Calculations on P3RbZn4 (P4/mmm, tetragonal) (at 300 K) with r²SCAN yield a phonon thermal conductivity of 2.0 W/(m·K), an isotopically pure lattice thermal conductivity of 2.1 W/(m·K), a lattice thermal conductivity κ_L for 100 nm grains of 1.6 W/(m·K), a thermal diffusivity due to phonons of 1.1 mm²/s, a volumetric heat capacity at constant volume of 1.88 MJ/(m³ K) and a heat-capacity-weighted anharmonic linewidth (% of frequency) of 5.0.